DFT results

baddeleyite (ZrO₂), Zr self-interstitial by HSE06 (remark: further charges may be stable) → transition level above valence band (+4/+3) 2.92 eV, transition level below conduction band (+4/+3) 2.34 eV, transition level above valence band (+3/+2) 3.66 eV, transition level below conduction band (+3/+2) 1.59 eV, transition level above valence band (+2/+1) 4.03 eV, transition level below conduction band (+2/+1) 1.23 eV
LiTaO₂ in P6₃/mmc, O vacancy by r²SCAN with HSE06 band edges → transition level above valence band (0/-1) 1.99 eV, transition level below conduction band (0/-1) 0.71 eV, transition level above valence band (-1/-2) 2.46 eV, transition level below conduction band (-1/-2) 0.24 eV
Ag2HgSiS4 in Pmn21, Ag vacancy by r²SCAN with HSE06 band edges → transition level above valence band (+1/0) 0.05 eV, transition level below conduction band (+1/0) 1.61 eV, transition level above valence band (0/-1) 0.07 eV, transition level below conduction band (0/-1) 1.58 eV
sillenite Bi₁₂GeO₂₀, Ge vacancy by HSE06 → transition level above valence band (+1/-1) 1.46 eV, transition level below conduction band (+1/-1) 2.17 eV, transition level above valence band (-1/-4) 1.47 eV, transition level below conduction band (-1/-4) 2.15 eV
Y₆TeO₁₂ in R3̄, Y self-interstitial by DD-RSH-CAM → transition level above valence band (+3/+1) 3.52 eV, transition level below conduction band (+3/+1) 2.75 eV
K₂Cd(SeO₃)₂ in R3̄m, substitutional N on the O site by r²SCAN with HSE06 band edges → transition level above valence band (+1/0) 1.07 eV, transition level below conduction band (+1/0) 4.40 eV, transition level above valence band (0/-1) 2.26 eV, transition level below conduction band (0/-1) 3.21 eV
monoclinic Cu₂GeS₃, Ge-on-S antisite, site at 0.38 0.08 0.13, multiplicity 4, Wyckoff letter a by HSE06 (remark: further charges may be stable) → transition level above valence band (0/-1) 0.49 eV, transition level below conduction band (0/-1) 0.70 eV
orthorhombic YF3 in Pnma, interstitial Y by r²SCAN with HSE06 band edges → transition level above valence band (0/-1) 9.15 eV, transition level below conduction band (0/-1) 1.10 eV, transition level above valence band (-1/-2) 9.46 eV, transition level below conduction band (-1/-2) 0.80 eV, transition level above valence band (-2/-3) 9.89 eV, transition level below conduction band (-2/-3) 0.37 eV
K2GeAs2 in Ibam, As on Ge's site by r²SCAN+rVV10 with HSE06 band edges → transition level above valence band (+1/0) 0.60 eV, transition level below conduction band (+1/0) 0.98 eV, transition level above valence band (0/-1) 1.11 eV, transition level below conduction band (0/-1) 0.46 eV
AgInSeS in Cc, Sr on Ag's site by r²SCAN+rVV10 with HSE06 band edges → transition level above valence band (+1/0) 1.21 eV, transition level below conduction band (+1/0) 0.01 eV
BaYCuSe₃ in Cmcm, Cu-on-Y antisite by r²SCAN+rVV10 with HSE06 band edges → transition level above valence band (-1/-2) 0.72 eV, transition level below conduction band (-1/-2) 1.05 eV
ZnSc₂S₄ in Fd3̄m, Sc self-interstitial by HSE06 (remark: further charges may be stable) → transition level above valence band (+3/+2) 1.25 eV, transition level below conduction band (+3/+2) 0.32 eV, transition level above valence band (+2/+1) 1.53 eV, transition level below conduction band (+2/+1) 0.04 eV, transition level above valence band (+1/0) 1.55 eV, transition level below conduction band (+1/0) 0.02 eV
Ga3AlO6 in P-1, Mg on Ga's site, site 2i at 0.08 0.32 0.19 by HSE06 (remark: further charges may be stable) → transition level above valence band (0/-1) 0.74 eV, transition level below conduction band (0/-1) 3.89 eV
Ba₂TiS₄ in P2₁/m, S vacancy, Wyckoff 4f, x = -0.01, y = 0.01, z = 0.72 by r²SCAN+rVV10 with HSE06 band edges (remark: further charges may be stable) → transition level above valence band (+2/+1) 1.52 eV, transition level below conduction band (+2/+1) 1.78 eV, transition level above valence band (+1/0) 2.49 eV, transition level below conduction band (+1/0) 0.81 eV
Mg2GeSiN4 in Pmn21, C on N's site, site 4b at 0.24 0.81 0.09 by r²SCAN with HSE06 band edges (remark: further charges may be stable) → transition level above valence band (0/-1) 1.85 eV, transition level below conduction band (0/-1) 2.12 eV
In₂TiO₅ in Pnma, Ti self-interstitial by r²SCAN with HSE06 band edges (remark: further charges may be stable) → transition level above valence band (+4/+3) 2.93 eV
BaSi(PO₄)₂ in C2/m, substitutional Cl on the O site, site multiplicity 4, Wyckoff letter i, coordinates 0.32, 0, 0.88 by HSE06 → transition level above valence band (+1/-1) 4.24 eV, transition level below conduction band (+1/-1) 3.16 eV
BiAl₂Se₄ in P4/nnc, substitutional F on the Se site by r²SCAN+rVV10 with HSE06 band edges (remark: further charges may be stable) → transition level above valence band (+1/-1) 2.00 eV, transition level below conduction band (+1/-1) 1.02 eV
non-crystalline Si₀.₄N₀.₄O₀.₂, substitutional As on the Si site, mean of the individual site values by r2SCAN (remark: the same calculation in HSE06 failed its lab check in oxides; a learned potential made the glass) → transition level above valence band (+1/0) 0.82 eV, transition level above valence band (0/-1) 0.85 eV, transition level above valence band (+1/-1) 0.83 eV
Mg₃HgTe₄ in P4̄3m, substitutional Al on the Mg site by DD-RSH-CAM → transition level above valence band (+1/0) 2.49 eV, transition level below conduction band (+1/0) 0.03 eV
Li₄WO₅ in P1̄, substitutional Ta on the W site by HSE06 → transition level above valence band (0/-1) 0.97 eV, transition level below conduction band (0/-1) 4.09 eV
luzonite Ga₃AlAs₄ in P4̄3m, As vacancy by r²SCAN with HSE06 band edges → transition level above valence band (+3/+1) 0.08 eV, transition level below conduction band (+3/+1) 1.58 eV, transition level above valence band (+1/0) 0.79 eV, transition level below conduction band (+1/0) 0.87 eV, transition level above valence band (0/-1) 0.83 eV, transition level below conduction band (0/-1) 0.83 eV
BaIn₂O₄ in P2₁/m, substitutional K on the Ba site by r²SCAN with HSE06 band edges (remark: further charges may be stable) → transition level above valence band (0/-1) 0.78 eV, transition level below conduction band (0/-1) 2.92 eV
Cu₂Al₂Te₃Se in C2, substitutional F on the Te site, site at 0 0.74 0, multiplicity 2, Wyckoff letter a by r²SCAN+rVV10 with HSE06 band edges → transition level above valence band (+1/-1) 1.16 eV, transition level below conduction band (+1/-1) 0.89 eV
GaAs, Ga vacancy adjacent to substitutional B on the Ga site by HSE06 (remark: B_Ga–v_Ga can rearrange into a lower defect) → transition level above valence band (0/-1) 0.27 eV, transition level below conduction band (0/-1) 1.08 eV, transition level above valence band (-1/-2) 0.46 eV, transition level below conduction band (-1/-2) 0.89 eV, transition level above valence band (-2/-3) 0.77 eV, transition level below conduction band (-2/-3) 0.58 eV
AuGaS₂ in Cc, Ga-on-S antisite, site at 0.17 0.38 0.18, multiplicity 4, Wyckoff letter a by HSE06 (remark: further charges may be stable) → transition level above valence band (+1/0) 0.81 eV, transition level below conduction band (+1/0) 1.34 eV, transition level above valence band (0/-1) 0.96 eV, transition level below conduction band (0/-1) 1.18 eV, transition level above valence band (-1/-2) 2.02 eV, transition level below conduction band (-1/-2) 0.12 eV
TbPtSb in F-43m, O on Sb's site by r²SCAN with HSE06 band edges (remark: 4f levels left out) → transition level above valence band (0/-1) 0.31 eV, transition level below conduction band (0/-1) 0.50 eV
RbLaW₂O₈ in C2/m, W vacancy, site multiplicity 4, Wyckoff letter i, coordinates 0.3, 0, 0.07 by DD-RSH-CAM → transition level above valence band (-3/-6) 5.33 eV, transition level below conduction band (-3/-6) 1.37 eV
Bi₂O₂Se in I4/mmm, O vacancy by HSE06 (remark: further charges may be stable) → transition level above valence band (+2/+1) 1.08 eV, transition level below conduction band (+2/+1) 0.00 eV, transition level above valence band (+1/0) 1.08 eV, transition level below conduction band (+1/0) 0.00 eV
rutile MgF2 in P42/mnm, O on F's site by r²SCAN with HSE06 band edges → transition level above valence band (+1/0) 1.33 eV, transition level below conduction band (+1/0) 8.14 eV, transition level above valence band (0/-1) 5.16 eV, transition level below conduction band (0/-1) 4.32 eV
4H-SiC, N at an interstitial site adjacent to a C-on-Si antisite by HSE06 (remark: C_Si–N_i(+1) can rearrange into a lower defect; the host may rearrange around C_Si–N_i(+1); C_Si–N_i(0) can rearrange into a lower defect; C_Si–N_i can rearrange into a lower defect) → transition level above valence band (+1/0) 1.50 eV, transition level below conduction band (+1/0) 1.64 eV
amorphous HfO2, Pb on Hf's site, mean over sites by r2SCAN (remark: the same calculation in HSE06 failed its lab check; a learned potential made the glass) → transition level above valence band (+1/0) 0.19 eV, transition level above valence band (0/-1) 1.98 eV, transition level above valence band (-1/-2) 1.41 eV, transition level above valence band (0/-2) 1.69 eV